Simulation summary

rhombohedral FeCuO3 (space group R-3) was studied in r2SCAN+U, where its volume of the conventional unit cell (hexagonal axes, 30 atoms) equals 292.8 Å³. orthorhombic Cu3BiS4 (space group Pmn21) was studied in DFT (r2SCAN), where its volume of the conventional unit cell equals 322.6 Å³, its number of atoms in the cell equals 16 and its volume per atom equals 20.16 Å³. MgYNi2P2 (space group P-3m1) was studied in r2SCAN+rVV10, where its volume of the conventional unit cell (6 atoms) equals 92.70 Å³ and its volume per atom equals 15.45 Å³. Within DFT (r2SCAN), Cu2HgO4 (space group C2/m) is found to have a volume of the conventional unit cell (Z = 2) of 192.1 Å³ and a volume per atom of 13.72 Å³. Within r2SCAN+rVV10, monoclinic C9H6O3W (space group P21/m) is found to have a volume of the conventional unit cell (Z = 2) of 418.8 Å³. rhombohedral CrAgSeTe (space group R3m) was studied in DFT (PBEsol), where its volume of the conventional unit cell (hexagonal axes) equals 314.4 Å³ and its number of atoms in the cell equals 12. rhombohedral Ag (space group R-3m) was studied in GFN1-xTB (tight binding), where its volume of the conventional unit cell (hexagonal axes, 9 atoms) equals 170.2 Å³. Within HSE06+D3, trigonal InGaSeS (space group P3m1) is found to have a volume of the conventional unit cell of 104.0 Å³ and a number of atoms in the cell of 4. ZnTi2N MAX phase was studied in DFT (LDA), where its volume of the conventional unit cell equals 99.12 Å³ and its number of formula units Z equals 2. cubic MgSn (space group Fm-3m) was studied in DFT (LDA), where its volume of the conventional unit cell equals 203.2 Å³, its number of formula units Z equals 4 and its volume per atom equals 25.40 Å³. Ta3VO (space group Cm) was studied in DFT (r2SCAN), where its volume of the conventional unit cell equals 145.7 Å³ and its number of formula units Z equals 2. rhombohedral LiSbO3 (space group R3c) was studied in hybrid DFT (HSE06), where its volume of the conventional unit cell (hexagonal axes, 30 atoms) equals 305.1 Å³ and its volume per atom equals 10.17 Å³. Within DFT (LDA), trigonal Zr3S4Se2 (space group P31m) is found to have a volume of the conventional unit cell of 196.2 Å³ and a number of atoms in the cell of 9. monoclinic Ag3SiH2I3 (space group P21/m) was studied in DFT (r2SCAN), where its volume of the conventional unit cell (Z = 2) equals 508.0 Å³ and its volume per atom equals 28.22 Å³. Within rigid-ion Morse (force field), anatase-type ZrO2 (space group I41/amd) is found to have a volume of the conventional unit cell (12 atoms) of 171.0 Å³. Within DFT (r2SCAN), rhombohedral BePd3Ca2 (space group R-3m) is found to have a volume of the conventional unit cell (hexagonal axes, Z = 3) of 315.0 Å³.